HSE gives C6H5O4N3 (#2) a computed E_g^dir of 3.26 eV.
rev-vdW-DF2 gives Rb2Cu2TiS4 (P42/mcm) a computed E_g^dir of 1.87 eV.
GW (G0W0 from r2SCAN) gives Ge2OF2 (#12) a computed E_g^dir of 5.57 eV, a quasiparticle weight at the valence band maximum of 0.79, a Z(CBM) of 0.82, a computed energy gap including spin-orbit interaction of 5.37 eV and a computed minimum vertical band gap in the presence of SOC of 5.57 eV.
HSE predicts that K2LiBP2O8 (#14) has a computed E_g^dir of 7.37 eV and a computed energy gap including spin-orbit interaction of 7.35 eV.
HSE predicts that IO2 (#14) has a computed E_g^dir of 2.95 eV, a computed energy gap including spin-orbit interaction of 2.53 eV and a computed minimum vertical band gap in the presence of SOC of 2.93 eV.
HSE gives RbLi2MoBr8 (#2) a computed E_g^dir of 0.28 eV.
HSE gives Cs6Au2Br3Cl (C2/m) a computed E_g^dir of 3.88 eV, a computed energy gap including spin-orbit interaction of 3.74 eV and a computed minimum vertical band gap in the presence of SOC of 3.84 eV.
HSE predicts that Ba2Ti3S8 (#12) has a computed E_g^dir of 1.58 eV and a computed energy gap including spin-orbit interaction of 1.57 eV.
HSE predicts that Ba3Mn2ScO9 (P63/mmc) has a computed E_g^dir of 0.40 eV.
In the lab, Na2In2GeSe6 (Cc) shows a band gap of 2.47 eV (monoclinic). HSE06+D3 gives Na2In2GeSe6 (#9) a computed E_g^dir of 2.34 eV.
HSE predicts that Ag2FeNpO6 (#12) has a computed E_g^dir of 2.06 eV and a computed energy gap including spin-orbit interaction of 1.84 eV.
Experiment gives La2S3 (γ, Th3P4-defect structure, I-43d) an optical gap of 2.9 eV. GGA-PBEsol gives La2S3 (#62) a computed E_g^dir of 0.82 eV.